Simulation summary

## AgZnRhF$_6$ in P$\bar{3}$1c, calculated at 300 K
DFT-r2SCAN results
median group velocity v$_g$ of the heat carriers in the most thermally resistive direction: 1.2 km/s
median lifetime of the phonons responsible for heat conduction along the hardest heat-flow direction: 5.6 ps

## KCeF$_4$ in Pnma
DFT-HSE06 results
maximum absolute local magnetic moment on Ce (atomic-sphere integration): 0.94 μB

## Co$_5$Pd$_2$ in Immm, ferromagnetic (110) planes stacked antiferromagnetically
DFT-PBEsol results
D(E) averaged from about 0.4 eV below to about 0.4 eV above E$_F$: 1.901 states/eV per atom
largest local spin magnetic moment μ$_{spin}$: 1.392 μB

## CdTl$_4$P$_4$S in R3m, 1 GPa
SevenNet-l3i5 (machine-learned potential) results
lowest ω$_{opt}$(Γ) (< 0 if imaginary): 25.21 cm⁻¹

## Hf$_2$Pd$_2$InBi in I$\bar{4}$2d, (110) surface, outermost layer Hf$_2$Pd$_2$InBi, subsurface Hf$_2$Pd$_2$InBi, from the bulk band edges
DFT-HSE06 results
surface electron affinity: 3.93 eV

## WAs$_2$O$_8$ in C2/m
r²SCAN+rVV10 results
average QTAIM atomic volume of W: 8.9 Å3
average QTAIM atomic volume of As: 7.6 Å3
average QTAIM atomic volume of O: 15.0 Å3

## Cu2ZnGeTe3.917S0.083 in I-4, random alloy
r²SCAN+rVV10 results
alloy mixing energy E$_{mix}$: 3.4 meV/atom
Ω (regular solution model): 0.333 eV per shared site
crystal density: 6.00 g/cm^3
deviation from Vegard's law, (V − V$_{Vegard}$)/V$_{Vegard}$: 0.0 %

## Hf$_2$FeCu in Fm$\bar{3}$m, (110) surface, 8.9-Å-thick slab
DFT-HSE06 results
theoretical band-gap energy: 0.00 eV

## rhombohedral LuZn2AuTe4 in R3m, #160
r²SCAN+rVV10 results
bulk elastic modulus: 55 GPa

## Pnnm NiSb$_2$(110)/Fd$\bar{3}$m ScNi$_2$(110)
r²SCAN+rVV10 results
separation work: 3.06 J/m^2
shortest film–substrate distance: 2.23 Å
ΔΦ (film relative to the substrate): 0.48 eV

## MoCoRh$_5$Ge in Pmmm
HSEsol results
theoretical band-gap energy: 0.00 eV

## Ba$_2$ZrTiN$_4$ in P4mm, holes
HSE06 with spin–orbit coupling results
thermopower at 900 K for a doping level of 1e+18 cm⁻³: 758 μV/K
thermopower at 900 K for a doping level of 1e+19 cm⁻³: 560 μV/K
thermopower at 900 K for a doping level of 1e+20 cm⁻³: 366 μV/K
thermopower at 900 K for a doping level of 1e+21 cm⁻³: 188 μV/K